Simulation summary

DFT (PBEsol) predicts that zinc-blende beryllium sulfide (F4̄3m, cubic) (+2% biaxial strain parallel to (001)) has a hole effective mass (harmonic mean over directions) of 0.470 m_e, a strain energy per atom of 5.481 meV per atom and an average in-plane stress (tensile positive) of 3.211 GPa.
r²SCAN+rVV10 predicts that WN (101̄0) on MgO (100) (remark: this method failed a lab check: work of separation) has an ideal work of separation (W_sep) of 1.87 J m-2.
r2SCAN meta-GGA gives Co2NiPt3 (Cmmm) a Ni atomic magnetic moment μ(Ni) of 0.97 μ_B.
r2SCAN meta-GGA predicts that Cs₃In(SO₄)₃ (R3c, rhombohedral) has a cesium 5p occupation number per atom of 6.0, an occupied Cs 5p band centre relative to the VBM of -5.77 eV, an indium 5s occupation number per atom of 0.5, an occupied In 5s band centre relative to the VBM of -7.19 eV, an indium 5p occupation number per atom of 0.8 and an occupied In 5p band centre relative to the VBM of -5.91 eV.
r²SCAN with HSE06 band edges gives interstitial H in Ga2GeSe (I-42d) (in the growth that favours it most) a defect formation enthalpy with the Fermi energy at midgap of 1.48 eV.
r2SCAN meta-GGA gives BaLaCuS₃ (Pnma, orthorhombic) (T/K = 300) a 50% thermal conductivity accumulation frequency of 42 cm-1 and a 90% thermal conductivity accumulation frequency of 95 cm-1.
r2SCAN meta-GGA predicts that Cs₂Sb₂O₅ (P1, triclinic) has an energy above the convex hull of 31 meV per atom, an E_coh per atom of 3.94 eV per atom, a density of 4.77 g cm⁻³ and a spin-orbit-corrected formation energy per atom of -1.636 eV per atom.
r2SCAN meta-GGA predicts that TiSi₂O₆ (C2/c, monoclinic) has an energy above the convex hull of 24 meV per atom, an E_coh per atom of 6.55 eV per atom and a density of 3.17 g cm⁻³.